Simulation summary

1. FeSrO₂ (space group P4/mmm, no. 123): r²SCAN (remark: other calculations of this phase find no net moment) magnetic moment 3.48 μB/formula unit
2. K3Ce2AcS6 (space group C2/m): r2SCAN+rVV10 magnetic moment 0.00 μB/formula unit
3. InSr₄P (space group C2/c, no. 15): r²SCAN magnetic moment 0.00 μB/formula unit
4. Ag2PbHgTe4 (space group R-3m): r2SCAN+rVV10 magnetic moment 0.00 μB/formula unit